Computed values

Crystal; Symmetry; Case; Method; Remark; Result; expt.
monoclinic NiO6ScSr3; C2/c, #15; -; r2SCAN+U; -; calculated energy band gap 0.80 eV; -
hexagonal O19Ta6Te2; P6_3/m, #176; Te monovacancy, in the growth that favours it most; r2SCAN+rVV10 with HSE06 band edges; -; "formation energy at the VBM for charge state +2 0.28 eV; formation energy at the VBM for charge state +1 2.27 eV; formation energy at the VBM for charge state 0 3.55 eV; formation energy at the VBM for charge state -1 5.45 eV; formation energy at the VBM for charge state -2 7.02 eV; formation energy at the VBM for charge state -3 9.37 eV"; -
Cs6OTe2; P-3m1; -; r2SCAN+D4; -; static k value 10.3; -
rhombohedral NaNpSSe; R3m, #160; -; r2SCAN+rVV10; -; electron effective mass m* 0.57 mₑ; -
tetragonal Co8K2Te8Tl; P4/mmm, #123; double counting: fixed, bands: r2scan, kelvin: 600, wavelength: 5000; r2SCAN+DMFT at 600 K with no U on the anions and a fixed double counting; -; "E_g from paramagnetic DMFT optics 0.0 eV; 5000 nm optical reflectivity within DMFT 81 %; DMFT-calculated linear absorption coefficient for 5000 nm light 20.6 per μm; conductivity spectral weight from 0 to 0.5 eV in DMFT, normalised to its band-theory value 85 %; flat-surface solar absorptivity calculated by DMFT 62 %; light transmittance τ_v (metal film, thickness 10 nm, DMFT) 60 %"; -
tetragonal VW; P4/nmm, #129; -; r²SCAN; -; "unscreened Drude plasma frequency ħω_p 7.18 eV; lowest-energy plasmon 10.90 eV; LSPR quality factor −ε′/ε″ (λ = 633 nm) 0.01; solar absorptance of an opaque sample 36 %; visible light transmittance of a 10 nm film 18 %; width of the hyperbolic region 0.00 eV"; -
hexagonal AlSb (aluminum antimonide); P6_3/mmc, #194; -1% biaxial strain in the (0001) plane; GGA-PBEsol; -; "lattice parameter along the a axis 4.029 Å; cell length c 6.518 Å; theoretical density 5.390 g/cc; mean nearest-neighbour (NN) spacing 2.840 Å; d_min(Sb–first shell) 2.840 Å; maximum first-shell bond length around antimony 2.840 Å"; unstrained AlSb (F-43m): density = 4218 kg/m³ (298 K)
triclinic C20H18F4N2NiO6; P-1, #2; -; r2SCAN+rVV10; -; "E_hull 294 meV per atom; crystal binding energy relative to isolated atoms 4.96 eV per atom; theoretical density 1.71 g/cc"; -
monoclinic LaO9V3; P2_1/m, #11; (001) facet; r²SCAN; -; surface energy per unit area 0.41 J/m²; -
tetragonal AgGaSe4Zn2; I-4, #82; -; QSGW with the vertex; -; "fundamental gap from vertex-corrected quasiparticle self-consistent GW 2.09 eV; lowest direct QP bandgap (QSGW incl. vertex correction) 2.09 eV"; -
Cr(NH3)3Br3; P-1; -; r2SCAN+U+rVV10; -; "number of electrons in occupied 4p states per Br atom 5.5; occupied Br 4p band center relative to the valence band maximum -1.31 eV"; -
T′-Pr2CuO4; I4/mmm; at 300 K; r²SCAN; -; "single-grain lattice thermal conductivity κ_l (a axis, 100 nm grain) 6.5 W/m-K; intragrain lattice thermal conductivity along b for a grain size of 100 nm 6.5 W/m-K; intragranular κ_lat along the c axis (grain size 100 nm) 3.1 W/m-K"; -
tetragonal ClCuLaNb2O7; P4/mmm, #123; -; HSE; -; calculated energy band gap 2.52 eV; -
monoclinic Na2S6Sr3Th; C2/m, #12; -; r2SCAN+rVV10; -; "mean Bader effective charge Q_B of Na 0.86 e; mean Bader effective charge Q_B of Sr 1.51 e; mean Bader effective charge Q_B of Th 2.38 e; mean Bader effective charge Q_B of S -1.44 e"; -
In-Si-Sn-O glass (cation ratio In:Si:Sn = 51:26:23); -; -; r2SCAN+rVV10; "a learned potential made the glass; this method failed its lab check; its conductivities tend to be low"; "κ at 300 K in the Allen-Feldman model 0.641 W/m-K; thermal diffusivity α at 300 K 0.278 mm²/s"; -
monoclinic CaPd2Sn3; C2/m, #12; -; r²SCAN; -; "Ca 3d contribution to N(E_F) in states per eV per Ca atom 0.25; Pd 4d contribution to N(E_F) in states per eV per Pd atom 0.17; Sn 5s contribution to N(E_F) in states per eV per Sn atom 0.073; Sn 5p contribution to N(E_F) in states per eV per Sn atom 0.31"; -
Lu2Ru3Si5; P4/mnc; -; r²SCAN; -; "interband part of Im ε(ω) at a photon energy of 0.5 eV 31; interband part of Im ε(ω) at a photon energy of 0.75 eV 26; interband part of Im ε(ω) at a photon energy of 1 eV 17; interband part of Im ε(ω) at a photon energy of 1.25 eV 18; interband part of Im ε(ω) at a photon energy of 1.5 eV 15; interband part of Im ε(ω) at a photon energy of 2 eV 18"; -
monoclinic AlAsGaInP2; Cm, #8; -; HSE; doubtful: it includes the strain energy of another functional's geometry; formation energy referenced to the Cm phases of Ga2AlP2As and In2AlP2As 8.510 meV per atom; -
orthorhombic Cu2CdGeS4 (010) covered by rhombohedral Ni3S2 (10-11); -; -; r2SCAN+rVV10; this method failed a lab check: work of separation; work per unit area to separate the interface into two free surfaces 0.635 J/m²; -
rhombohedral PuSe2Tl; R-3m, #166; -; r2SCAN+rVV10; -; calculated energy band gap 0.32 eV; -
monoclinic As3Bi4Se; Pm, #6; -; r2SCAN+rVV10; -; "EFG V_zz (Se) 6.28 ×10²¹ V/m²; Se quadrupolar asymmetry parameter η_Q 0.29"; -
hexagonal N2SeZr2; P6_3/mmc, #194; -1% biaxial strain in the (0001) plane; r²SCAN; -; lowest optical-branch frequency at the BZ center (negative for an imaginary mode) 72.13 cm⁻¹; -
Gd5Co2O12; P1; -; r2SCAN+U shifted to the HSE06 gap; -; "calculated absorption onset relative to the band gap 0.13 eV; E_onset (direct absorption, α = 10/μm) 1.85 eV; α_direct at λ = 589 nm 13 per μm; ideal solar cell efficiency for a 0.5 μm thick absorber with direct absorption only 25.1 %"; -
ThRu3C; Pm-3m; -; r²SCAN; -; "Th 6d contribution to N(E_F) in states per eV per Th atom 0.062; Th 5f contribution to N(E_F) in states per eV per Th atom 0.026; Ru 4d contribution to N(E_F) in states per eV per Ru atom 0.55; C 2p contribution to N(E_F) in states per eV per C atom 0.026"; -